Computed values

ordered Ba0.5Sr0.5CuSeF (space group P4mm, No. 99), missing copper atom by r2SCAN with HSE06 band edges => transition level above valence band (0/-1) 0.10 eV, transition level below conduction band (0/-1) 2.43 eV
Pd2AuZn3 (space group P4/mmm, No. 123), substitutional silver on the palladium site, 12.5% Ag doping by OFR2 => density of states within about 0.4 eV of the Fermi level 0.318 states/eV per atom